Simulation summary

Crystal & Space group & System & Method & Result \\
\hline
YNi2Cu & R-3m & - & DFT-r2SCAN & interband ε$_2$ at 3 eV 10; interband ε$_2$ at 5 eV 4.7 \\
MgHfIn & P63/mmc & - & DFT-r2SCAN & spectral position of the reflectivity minimum 660 nm; reflectivity at the bottom of the spectral dip 49 % \\
ZnFe$_5$Hf$_6$ & Immm & - & DFT-r2SCAN & electric field gradient (EFG) V$_{zz}$ at zinc nuclei -0.66 ×10²¹ V/m²; electric field gradient asymmetry η at the zinc nucleus 0.43; magnitude of e²qQ/h at the Zn site 1.93 MHz; highest Zn NQR frequency 0.561 MHz \\
Cr$_2$InNaO$_8$ & C2/m & using the NaGaCr$_2$O$_8$ cell parameters & DFT-HSE06 & average nearest-neighbor distance ⟨d$_{NN}$⟩ 1.718 Å; average distance from the In site to its 6 nearest neighbors 2.128 Å \\
Zr2Pd2GaSb & I-42d & - & DFT-r2SCAN & hull distance 0.0 meV atom⁻¹; E$_{coh}$ per atom 5.02 eV atom⁻¹; volumetric mass density 7.94 g/cm^3; E$_{form}$ (SOC) -0.854 eV atom⁻¹ \\
InNbB2O6 & Pmn21 & holes & r²SCAN with spin–orbit coupling & Seebeck coefficient S at T = 600 K and doping concentration 1e+18 cm⁻³ 687 μV/K; Seebeck coefficient S at T = 600 K and doping concentration 1e+19 cm⁻³ 489 μV/K; Seebeck coefficient S at T = 600 K and doping concentration 1e+20 cm⁻³ 295 μV/K; Seebeck coefficient S at T = 600 K and doping concentration 1e+21 cm⁻³ 126 μV/K \\
CoNiCaC$_2$ & I$\bar{4}$m2 & - & DFT-PBEsol & heat of formation 0.02 eV atom⁻¹ \\
orthorhombic SiP & Cmc21 & O on P's site, site 4a at 0 0.11 0.35 & r²SCAN+rVV10 with HSE06 band edges & PL band width W(300 K) for electron capture by the 0 state 0.43 eV \\
Y3Te2Se & C2/m & - & r²SCAN+rVV10 & V/N 27.2 Å³/atom \\
ZrPu$_2$Cs$_3$Se$_6$ & C2/m & - & r²SCAN+rVV10 & Cs 5p orbital occupancy per atom 5.9; barycentre of the filled part of the Cs 5p band referenced to the Fermi energy -10.25 eV; Pu 6d orbital occupancy per atom 1.9; Pu 5f orbital occupancy per atom 5.5; barycentre of the filled part of the Pu 5f band referenced to the Fermi energy -0.99 eV; Zr 4d orbital occupancy per atom 2.6 \\
CuAlSnS4 & Imma & - & DFT-r2SCAN & heat of formation -0.77 eV atom⁻¹ \\
Al$_2$Fe$_7$ & P$\bar{3}$m1 & +1.2% equibiaxial strain in (0001) & DFT-HSE06 & magnetization M 2.15 μB/atom \\